compound & space group & theory & result \\
\hline
RbBSe3 & P21/c & r2SCAN+rVV10 & mean Bader basin volume (Rb) 28.9 Å³; mean Bader basin volume (B) 6.4 Å³; mean Bader basin volume (Se) 32.3 Å³ \\
CaMgInGa & F-43m & DFT-r2SCAN & mean Bader basin volume (Ca) 14.2 Å³; mean Bader basin volume (Mg) 8.1 Å³; mean Bader basin volume (In) 38.0 Å³; mean Bader basin volume (Ga) 32.6 Å³ \\
CsK2LaBr6 & R3 & r2SCAN+rVV10 & mean Bader basin volume (Cs) 40.3 Å³; mean Bader basin volume (K) 22.1 Å³; mean Bader basin volume (La) 22.1 Å³; mean Bader basin volume (Br) 46.3 Å³ \\
zinc oxysulphate & P21/m & DFT-r2SCAN & mean Bader basin volume (Zn) 9.8 Å³; mean Bader basin volume (S) 3.5 Å³; mean Bader basin volume (O) 15.1 Å³ \\
Ba5InTe6 & C2/m & r2SCAN+rVV10 & mean Bader basin volume (Ba) 29.6 Å³; mean Bader basin volume (In) 27.1 Å³; mean Bader basin volume (Te) 53.4 Å³ \\
U2OsAl3 & P63/mmc & DFT-r2SCAN & mean Bader basin volume (U) 21.9 Å³; mean Bader basin volume (Os) 31.7 Å³; mean Bader basin volume (Al) 12.5 Å³ \\
Fe2Ni6Rh & C2/m & DFT-r2SCAN & mean Bader basin volume (Fe) 10.1 Å³; mean Bader basin volume (Ni) 11.0 Å³; mean Bader basin volume (Rh) 14.8 Å³ \\
Hf2Fe3Ir & R-3m & DFT-r2SCAN & mean Bader basin volume (Hf) 14.1 Å³; mean Bader basin volume (Fe) 13.5 Å³; mean Bader basin volume (Ir) 22.3 Å³ \\
bismuth tellurium iodide & P3m1 & r2SCAN+rVV10 & mean Bader basin volume (Bi) 26.6 Å³; mean Bader basin volume (Te) 42.9 Å³; mean Bader basin volume (I) 45.7 Å³ \\
C6H12CuN4OS2 & Cc & r2SCAN+rVV10 & mean Bader basin volume (Cu) 10.5 Å³; mean Bader basin volume (C) 8.9 Å³; mean Bader basin volume (O) 16.3 Å³; mean Bader basin volume (N) 15.3 Å³; mean Bader basin volume (H) 5.6 Å³; mean Bader basin volume (S) 31.3 Å³ \\
Cu5Sn & F-43m & DFT-r2SCAN & mean Bader basin volume (Cu) 12.4 Å³; mean Bader basin volume (Sn) 18.3 Å³ \\
cupromolybdite (Cu3Mo2O9) & - & r2SCAN+U & mean Bader basin volume (Cu) 9.9 Å³; mean Bader basin volume (Mo) 11.2 Å³; mean Bader basin volume (O) 15.7 Å³ \\
Tl2CmP2S7 & C2/m & r2SCAN+rVV10 & mean Bader basin volume (Tl) 31.6 Å³; mean Bader basin volume (Cm) 19.5 Å³; mean Bader basin volume (P) 9.9 Å³; mean Bader basin volume (S) 28.0 Å³ \\
NiAu2GaO6 & C2/c & r2SCAN+U & mean Bader basin volume (Ni) 8.0 Å³; mean Bader basin volume (Au) 15.8 Å³; mean Bader basin volume (Ga) 8.0 Å³; mean Bader basin volume (O) 10.8 Å³ \\
K2AgCdCl5 & Cmc21 & r2SCAN+rVV10 & mean Bader basin volume (K) 20.4 Å³; mean Bader basin volume (Ag) 22.3 Å³; mean Bader basin volume (Cd) 16.3 Å³; mean Bader basin volume (Cl) 30.0 Å³ \\
Ca4FeAl5Si6O24(OH)2 & Pm & r2SCAN+U & mean Bader basin volume (Ca) 12.1 Å³; mean Bader basin volume (Fe) 7.8 Å³; mean Bader basin volume (Al) 3.2 Å³; mean Bader basin volume (H) 1.9 Å³; mean Bader basin volume (Si) 2.8 Å³; mean Bader basin volume (O) 14.0 Å³ \\
Ba5GaAl5 & P-6m2 & DFT-r2SCAN & mean Bader basin volume (Ba) 31.8 Å³; mean Bader basin volume (Ga) 55.2 Å³; mean Bader basin volume (Al) 28.2 Å³ \\
K2PdP2 & Cmcm & r2SCAN+rVV10 & mean Bader basin volume (K) 22.2 Å³; mean Bader basin volume (Pd) 21.3 Å³; mean Bader basin volume (P) 31.4 Å³ \\
ScTiNi2Sn2 & R3m & DFT-r2SCAN & mean Bader basin volume (Sc) 11.4 Å³; mean Bader basin volume (Ti) 11.4 Å³; mean Bader basin volume (Ni) 17.9 Å³; mean Bader basin volume (Sn) 25.3 Å³ \\
Ti5P3 & Pnma & DFT-r2SCAN & mean Bader basin volume (Ti) 10.8 Å³; mean Bader basin volume (P) 21.1 Å³ \\
silver(II) hexafluoroantimonate & P-1 & r2SCAN+rVV10 & mean Bader basin volume (Ag) 14.8 Å³; mean Bader basin volume (Sb) 8.3 Å³; mean Bader basin volume (F) 14.5 Å³ \\
GaNbVO6 & P42nm & r2SCAN+U & mean Bader basin volume (Ga) 6.9 Å³; mean Bader basin volume (Nb) 8.8 Å³; mean Bader basin volume (V) 6.9 Å³; mean Bader basin volume (O) 11.9 Å³ \\
TaNi4Al3 & R-3m & DFT-r2SCAN & mean Bader basin volume (Ta) 13.4 Å³; mean Bader basin volume (Ni) 16.8 Å³; mean Bader basin volume (Al) 6.4 Å³ \\
Pt2InBi2 & P21/m & DFT-r2SCAN & mean Bader basin volume (Pt) 24.0 Å³; mean Bader basin volume (In) 19.1 Å³; mean Bader basin volume (Bi) 29.2 Å³ \\